Calculated properties

r²SCAN+rVV10 gives antiperovskite Pr3InN (Pm-3m) an electronic density of states at the Fermi level N(EF) of 0.35 per eV per atom. r²SCAN predicts that Y4Co4Al (C2/m, No. 12) has an electronic density of states at the Fermi level N(EF) of 0.70 per eV per atom. r²SCAN gives La4Pd5Cu2 (P2/m) an electronic density of states at the Fermi level N(EF) of 0.50 per eV per atom. r²SCAN gives Mo15S19 (P63/m, No. 176) an electronic density of states at the Fermi level N(EF) of 0.52 per eV per atom.